Simulation summary

compound  symmetry  method  remark  result
NaNO3 (sodium nitrate)  Ama2  r2SCAN  -  unit cell volume 246.6 Å³; number of atoms in the cell 20
Ag3CuAl8  C222  PBE  -  volume of the unit cell (24 atoms) 411.9 Å³
K2MgSiO4  C2221  r2SCAN  -  unit cell volume 479.4 Å³; number of formula units Z 4; volume per atom 14.98 Å³
TiCo6Ge6  P6/mmm  r2SCAN  -  volume of the conventional unit cell 163.8 Å³; number of atoms in the cell 13
Cs2AgF4  Cmce  revPBE+D3  -  unit-cell volume 639.5 Å³; number of formula units Z 4
AlSb (aluminum antimonide)  Cmcm  LDA  -  volume of the unit cell 182.5 Å³; number of atoms in the cell 8
ZnSiP2 (zinc silicon phosphide)  P-4m2  LDA  -  unit-cell volume (Z = 1) 73.14 Å³
Ca2Cu3O5  Immm  RPBE  -  volume of the conventional unit cell (20 atoms) 242.1 Å³
Al4InGa3N8  Cm  PBEsol  doubtful: it relaxed to a cell whose proportions differ from the given one's by over 8%  cell volume (32 atoms) 364.5 Å³
Zr3Mo2  R-3m  HSE06  -  volume of the conventional unit cell (hexagonal axes) 294.9 Å³; number of atoms in the cell 15
BaMgGa3  I-4m2  vdW-DF2  -  unit cell volume 273.1 Å³; number of formula units Z 2; volume per atom 27.31 Å³
Ta4AlC2S  P-6m2  r2SCAN  -  conventional cell volume (8 atoms) 111.7 Å³
MgNiIn  I4mm  r2SCAN  -  unit cell volume (Z = 2) 99.68 Å³; volume per atom 16.61 Å³
Ca3Au  Pnma  r2SCAN  -  volume of the conventional unit cell (Z = 4) 527.0 Å³; volume per atom 32.94 Å³
β-lead dioxide  P4_2/mnm  CHGNet 0.3.0 (machine-learned potential)  -  unit cell volume 88.69 Å³; number of atoms in the cell 6
Zr4Rh4Bi3Sb  P-43m  r2SCAN  -  unit cell volume (Z = 1) 259.5 Å³